* NaAl(PO4)F (C2/c): r2SCAN+rVV10 net magnetic moment 0.00 μB/formula unit
* Nb3Ir (Pm-3n): r²SCAN net magnetic moment 0.00 μB/formula unit
* HgZn (#198): r²SCAN net magnetic moment 0.00 μB/formula unit
* Ag2Mg2SiO5 (Ama2): r²SCAN net magnetic moment 0.00 μB/formula unit